1. ScAlO3 perovskite (space group Pnma), Ta substituting for Al, 1 in 8: GGA-PBEsol (remark: doubtful: differences from other cells or methods may come from unequal k-meshes, smearings or other settings) largest local spin magnetic moment μ_spin 0.558 μB
2. Cs3CeAc2O6 (space group No. 12): r2SCAN+U magnitude of the Ce spin magnetic moment with spin-orbit coupling 0.92 μB, net μ_spin (SOC) 0.99 μB per formula unit